r2SCAN with the gap of HSE06, with independent particles run on MgLi2GeTe4 (I-4) finished: k_film(248 nm) = 1.61, Re(ñ) of the film at 248 nm = 3.07
r2SCAN+U with the gap of HSE06, with independent particles run on Ti4GeV2O15 (C2/c) finished: k_film(248 nm) = 1.49, Re(ñ) of the film at 248 nm = 2.94
r2SCAN+U with the gap of HSE06, with independent particles run on FeTi3Nb2O12 (Cmmm) finished: k_film(248 nm) = 1.45, Re(ñ) of the film at 248 nm = 2.56